crystal, symmetry, method, unit-cell volume [Å³], number of formula units Z
orthorhombic CuTa2O6, Cmmm, PBEsol, 409.0, 4